First-principles data

## NaP (sodium phosphide) in P2_12_12_1, orthorhombic
DFT-r2SCAN results
ρ: 2.11 g/cc
decomposition energy ΔE_d (compound minus competing phases): -21 meV per atom
atomisation energy per atom: 2.74 eV/atom

## BaNiS2 (barium nickel sulfide) in Cmcm, orthorhombic
r2SCAN+rVV10 results
ρ: 4.59 g/cc
atomisation energy per atom: 4.77 eV/atom
experiment: BaNiS2 (tetragonal, P4/nmm): density = 4.93 g/cm³ (single crystal, from cell volume, X-ray)